{"compound": "LiCeNi₂P₂", "space_group": "P-3m1, no. 164", "method": "DFT (PBEsol)", "ratio of the highest to the lowest resistivity by direction": 2.29, "phonon-limited resistivity at 300 K along the best direction [μΩ cm]": 56.68, "resistivity at 300 K of a square wire 8 nm wide [μΩ cm]": 75.2, "Drude lifetime of the electrons at 300 K [fs]": 14.1, "plasma energy in PBEsol [eV]": 2.23, "phonon-limited resistivity at 77 K by Ziman's formula [μΩ cm]": 11.13}